Simulation summary

HfTaC₂ (P4/nmm) by r²SCAN+rVV10 => unit cell volume (8 atoms) 93.36 Å³